First-principles data

compound; symmetry; method; result
orthorhombic germanium selenide; -; LDA; cell volume (Z = 4) 179.8 Å³
Cu4CdSnS6 (copper cadmium tin sulfide); #10; PBEsol; "volume of the unit cell (Z = 1) 198.6 Å³; volume per atom 16.55 Å³"
SrGaO; R-3m; r2SCAN; cell volume (hexagonal axes, Z = 6) 345.8 Å³
ZnCdSn2Sb4 (zinc cadmium tin antimonide); #82; HSE06; "unit cell volume 529.8 Å³; number of formula units Z 2; volume per atom 33.11 Å³"
RhGe16F31; P1; r2SCAN+D4; "unit-cell volume 781.0 Å³; number of atoms in the cell 48"
ordered Hf0.5Zr0.5Pd2; #65; r2SCAN; "conventional cell volume 204.0 Å³; number of atoms in the cell 12"
HfZrPtSe6 (hafnium zirconium platinum selenide); #8; rVV10; volume of the conventional unit cell (Z = 2) 444.7 Å³
BBO; #61; r2SCAN; volume of the unit cell (28 atoms) 394.8 Å³